r²SCAN gives RhRuMnZr in F-43m, no. 216 a DOS(EF) of 0.77 per eV per atom.
r2SCAN+rVV10 gives Bi3Sr4Ba2O2 in I4/mmm, no. 139 a C11 of 56.4 GPa, a C12 of 38.7 GPa, a C13 of 23.8 GPa, a C33 of 60.9 GPa, a C44 of 15.1 GPa and a C66 of 38.6 GPa.
r2SCAN with HSE06 band edges predicts that Pt on Mg's site in MgPd2PtO6 in Cmmm (in equilibrium with the phases into which the crystal would decompose) has a formation energy at the VBM for charge state +1 of 1.22 eV and a formation energy at the VBM for charge state 0 of 1.69 eV.
r²SCAN gives garnet-type Zn3Ca3Te2O12 (at 600 K) a median heat-carrier MFP of 30 nm, a median group velocity vg of the heat carriers of 3.2 km/s and a median lifetime of heat-carrying phonons of 8.6 ps.
HSE predicts that Zn4Te3O in P-43m, no. 215 (remark: doubtful) has a calculated band gap of 0.57 eV.
MACE-MPA-0 (machine-learned potential) predicts that ordered Cd0.25Zn0.75Se0.75Te0.25 in Cm, no. 8 has a wavenumber of the lowest-lying optical phonon at the Brillouin zone centre (negative if imaginary) of 30.02 cm-1.
r2SCAN+SOC gives Sn3InTe4 in P4/mmm, no. 123 a DOS within ~0.4 eV of EF of 0.249 states/eV per atom.
rVV10 gives RaAl2Br6 in R3 (on the lattice of RaGa2Br6) a wavenumber of the lowest-lying optical phonon at the Brillouin zone centre (negative if imaginary) of 26.38 cm-1.
r2SCAN+rVV10 gives a random substitutional alloy of Pb0.733In0.267Te in Fm-3m, no. 225 a ΔE_mix of 25.7 meV per atom, an enthalpic interaction parameter of 0.263 eV per shared site, a crystal density of 7.81 g/cm3 and an excess volume over the linear Vegard interpolation between end members of 0.1 %.
r2SCAN+rVV10 gives the (0001) surface plane of Ce5Si3 in P6_3/mcm, no. 193 a surface energy γ of 1.13 J m⁻².
r²SCAN gives the (411) surface of Pd8Te in I4/mmm a surface energy γ of 1.36 J m⁻².
GGA-PBEsol gives W2MoN6 in C222, no. 21 (at 0.5 GPa) a wavenumber of the lowest-lying optical phonon at the Brillouin zone centre (negative if imaginary) of 31.07 cm-1.
PET-OMat-S (machine-learned potential) predicts that MoCr4Zn in F-43m has an aggregate compressional wave velocity VP of 6.544 km/s, an aggregate shear-wave velocity VS of 3.458 km/s and a θD from elastic constants of 491.4 K.
PBEsol+DMFT gives the point defect Co_Ir in pyrite iridium dioxide (1 in 16) a largest long-lived d-shell local moment in the paramagnetic state of 0.206 Bohr magnetons and a largest instantaneous d-shell magnetic moment of 1.263 Bohr magnetons.
r2SCAN+rVV10 predicts that Pm-3m PrCd(110) on R-3c Ti2O3(01-12) has a separation work of 1.47 J m⁻², a minimum interfacial distance of 2.41 Å and a contact potential difference Φ(film) − Φ(substrate) of 0.54 eV.
r2SCAN+rVV10 predicts that a two-dimensional (2D) nanosheet of BiTe2 in C2/m, no. 12 (1 layer) has an energy of cleavage of 0.37 J m⁻².